DFT results

Within DFT (LDA), triclinic Ca₂AsP₃N₈ (space group P1, #1) (remark: doubtful: it includes the strain energy of another functional's geometry) is found to have an E_f of -0.88 eV/atom.

Within DFT (r2SCAN), monoclinic Ti₃WAl (space group C2/m, #12) is found to have an E_f of -0.19 eV/atom.

monoclinic K₇Ag₅Sb₄O₁₆ (space group P2, #3) was studied in DFT (r2SCAN), where its E_f equals -1.36 eV/atom.

cubic CsYbF₃ (space group Pm3̄m, #221) was studied in DFT (r2SCAN) (remark: doubtful: two programs disagree under PBEsol), where its E_f equals -4.01 eV/atom.

Within PET-OMAD-S (machine-learned potential), orthorhombic TaWAs₂ (space group Imm2, #44) is found to have an E_f of -0.25 eV/atom.

monoclinic dibarium trisilicate (space group P2₁, #4) was studied in DFT (r2SCAN), where its E_f equals -3.20 eV/atom. In the lab, Ba2Si3O8 (P21/c) shows a formation enthalpy of -1002.5 kcal/mol (298 K).

Within r2SCAN+rVV10, triclinic C₁₀H₉NO₂Se (space group P1̄, #2) is found to have an E_f of -0.17 eV/atom.

Eu2CuO4 (space group I4/mmm) was studied in DFT (r2SCAN), where its E_f equals -2.48 eV/atom.